First-principles data

r²SCAN+rVV10 with HSE06 band edges gives C substituting for Sb (C<sub>Sb</sub>) in MgGeSb<sub>2</sub> [I-42d] a (0/-1) thermodynamic transition level above the valence band edge of 0.02 eV and a (0/-1) thermodynamic transition level below the conduction band edge of 0.98 eV.

r²SCAN gives Y<sub>2</sub>Ba<sub>2</sub>O<sub>5</sub> [C2/m] a mean onsite force constant of the barium atoms of 120 N/m, a mean onsite force constant of the yttrium atoms of 227 N/m and a mean onsite force constant of the oxygen atoms of 120 N/m.

r²SCAN predicts that Zn<sub>2</sub>Ag<sub>10</sub>Ba [Fmmm] has a CIELAB lightness L* of 91, a CIE 1976 a* coordinate of 1, a CIE b* of 3 and a CIELAB chroma C* of 3.

r²SCAN+rVV10 predicts that the (211) surface of SmBi3 [Pm-3m] has a surface energy of 0.56 J/m^2.

r²SCAN predicts that Lu3RuC [P4/mmm] has a theoretical E<sub>g</sub> of 0.00 eV.

MEAM (force field) gives CoNi5 [P2/m] (+1.5% biaxial strain in the (100) plane, other dimensions held) a ΔE vs. the undeformed cell of 6.821 meV/atom and an average in-plane stress (tensile positive) of 6.392 GPa.

r²SCAN + spin-orbit coupling gives YbGa2 [P63/mmc] (remark: The undoped crystal's own electrons and holes change the coefficient by 10 μV/K or more up to 10²¹ per cm³ at 300 K, up to 10²¹ at 600 K and up to 10²¹ at 900 K, and the second set's often at heavier doping and lower temperature too. Those values, of which some even have their sign reversed, hang on the overlap, and on giving electrons and holes the same relaxation time. r2SCAN can close a real gap) an undoped Seebeck coefficient at 300 K of -59 μV K⁻¹, an undoped Seebeck coefficient at 600 K of -72 μV K⁻¹ and an undoped Seebeck coefficient at 900 K of -72 μV K⁻¹.

r²SCAN predicts that Na<sub>2</sub>AmCO<sub>7</sub>P [P2<sub>1</sub>/m] has a magnitude of the Am spin magnetic moment with spin-orbit coupling of 5.34 μB and a total spin magnetization with SOC of 5.86 μB per formula unit.

r²SCAN predicts that Ti<sub>6</sub>Si<sub>2</sub>P [P-62m] has a 3d orbital population per Ti atom (occupied states) of 3.0, a normalized first moment of the occupied Ti 3d projected density of states about E<sub>F</sub> of -1.65 eV, a 3p orbital population per Si atom (occupied states) of 3.2, a normalized first moment of the occupied Si 3p projected density of states about E<sub>F</sub> of -2.99 eV, a 3p orbital population per P atom (occupied states) of 3.8 and a normalized first moment of the occupied P 3p projected density of states about E<sub>F</sub> of -4.55 eV.

r²SCAN predicts that Y3Pt4Al7 [C2/m] (remark: metallic, and in good metals electrons carry most of the heat) has a B/G of 2.37, a longitudinal wave velocity of 4.88 km s⁻¹, a transverse sound velocity of 2.53 km s⁻¹, an average sound velocity of 2.84 km s⁻¹, a Debye temperature T<sub>D</sub> of 321 K and a theoretical minimum κ<sub>L</sub> of 0.80 W/(m·K).

r²SCAN gives Pd<sub>3</sub>LiFr<sub>2</sub>F<sub>12</sub> [R-3m] a principal component of the electric field gradient at the francium site of 2.93 ×10²¹ V/m², an EFG asymmetry (Fr) of 0.31, a principal component of the electric field gradient at the lithium site of 0.011 ×10²¹ V/m², an EFG asymmetry (Li) of 1, an abs(C<sub>Q</sub>) for Li of 0.011 MHz and a highest Li NQR frequency of 0.006 MHz.

r²SCAN+U predicts that V<sub>4</sub>MgO<sub>10</sub> [P-1] has a formation energy from the elements of -2.44 eV/atom.

r²SCAN gives the (01-12) facet of Sn<sub>4</sub>Sb [R-3m] a surface energy of 0.45 J/m^2.

HSEsol gives SiSn [C2/c] a highest Γ-point phonon frequency of the simulation cell of 492.3 cm^-1.

GW (G0W0 from r²SCAN) gives bridgmanite (MgSiO<sub>3</sub>) [Pnma] a theoretical E<sub>g</sub> of 9.53 eV. In the lab, MgSiO3 (enstatite, Pbca) shows a band gap of 8.8 eV (300 K, normal-incidence specular reflectance).

r²SCAN+rVV10 gives NiFr<sub>2</sub>Po<sub>2</sub> [Immm] a principal component of the electric field gradient at the francium site of 20.7 ×10²¹ V/m², an EFG asymmetry (Fr) of 0.51, a principal component of the electric field gradient at the nickel site of -12.7 ×10²¹ V/m², an EFG asymmetry (Ni) of 0.02, an abs(C<sub>Q</sub>) for Ni of 49.6 MHz and a highest Ni NQR frequency of 24.8 MHz.